Formula & Symmetry & Case & Method & Average nearest-neighbor distance [angstrom] & Height difference between the highest and lowest nuclei in the film [angstrom] & Shortest nearest-neighbor distance [angstrom] \\
\hline
rhombohedral Ba₂CaAu & #160 & (112̄0) face, 8.9-Å-thick slab & r2SCAN & 3.144 & 8.367 & 2.893 \\